Within r²SCAN, diaspore (AlO₂H) is found to have a unit-cell volume of 117.8 Å³ and a number of atoms in the cell of 16.
tetragonal AuCuRb₂Se₄ [P4₂/mnm] was studied in r²SCAN, where its cell volume V (Z = 2) equals 466.4 Å³.
tetragonal GaMn₆Ge [P4/mmm] was studied in PET-OMat-S (machine-learned potential), where its unit-cell volume equals 97.47 Å³ and its number of atoms in the cell equals 8.
Within HSE06, orthorhombic ZnSiN₂ is found to have a unit cell volume (Z = 4) of 164.6 Å³.
tetragonal GaAgRuTi [I4̄m2] was studied in PET-MAD-S 1.6 (machine-learned potential), where its unit cell volume equals 120.5 Å³ and its number of formula units Z equals 2.
Within r²SCAN, orthorhombic AlPd₂La₂ [Immm] is found to have a conventional cell volume (10 atoms) of 232.6 Å³ and a volume per atom of 23.26 Å³.
Within EAM (force field), tetragonal Al₃Zr₅ [I4/mcm] is found to have a cell volume V (Z = 4) of 688.8 Å³.
CsCl-type RuSi was studied in TM, where its unit cell volume equals 24.71 Å³ and its number of formula units Z equals 1.
Within vdW-DF3-opt1, tetragonal BiPb₂Sr [P4/mmm] is found to have a unit-cell volume (Z = 1) of 123.2 Å³ and a volume per atom of 30.79 Å³.
HfV2O6 [C2/m] was studied in HSE06, where its volume of the conventional unit cell (18 atoms) equals 245.6 Å³.
Ru2Pt [R-3m] was studied in r²SCAN, where its unit cell volume (hexagonal axes, Z = 6) equals 254.2 Å³ and its volume per atom equals 14.12 Å³.
Ba2LuAsO6 [Fm-3m] was studied in AM05, where its unit cell volume equals 542.1 Å³ and its number of formula units Z equals 4.
Within GGA-PBEsol, monoclinic Nb₄Ti [C2/m] is found to have a unit cell volume of 172.9 Å³, a number of formula units Z of 2 and a volume per atom of 17.29 Å³.
hexagonal Al₂CuAgTi₂ [P6̄m2] was studied in MACE-MPA-0 (machine-learned potential), where its unit cell volume (6 atoms) equals 94.23 Å³.
Within PET-OMat-S+D3(BJ) (machine-learned potential), trigonal ordered AlSe₀.₇₅S₀.₂₅ [P3m1] is found to have a unit cell volume of 190.1 Å³ and a number of atoms in the cell of 8.
Within r2SCAN+rVV10, cubic Cu₃GeH [Pm3̄m] is found to have a cell volume of 52.60 Å³ and a number of formula units Z of 1.